DFT results

orthorhombic Dy2Rh3Ge5 (Ibam)
functional: DFT-r2SCAN
real permittivity ε′ at 633 nm: 4.0
ε_2 at 633 nm: 15

orthorhombic ScFeIr (Imma)
functional: DFT-r2SCAN
real permittivity ε′ at 633 nm: -0.13
ε_2 at 633 nm: 25

rhombohedral CoPd (R-3m)
functional: DFT-r2SCAN
real permittivity ε′ at 633 nm: -13
ε_2 at 633 nm: 24

monoclinic Y3Cu2In4 (C2/m)
functional: DFT-r2SCAN
real permittivity ε′ at 633 nm: -1.3
ε_2 at 633 nm: 14

tetragonal Ba2CaAg3Sb4 (P-4m2)
functional: r²SCAN+rVV10
real permittivity ε′ at 633 nm: 10
ε_2 at 633 nm: 10

tetragonal Ca2NbPt3Si4 (P-4m2)
functional: DFT-r2SCAN
real permittivity ε′ at 633 nm: 2.8
ε_2 at 633 nm: 23

EuGe2-type BaSi2
functional: DFT-r2SCAN
real permittivity ε′ at 633 nm: 7.9
ε_2 at 633 nm: 13

rhombohedral Bi6TaO12 (R-3)
functional: DFT-r2SCAN
real permittivity ε′ at 633 nm: 4.9
ε_2 at 633 nm: 0.51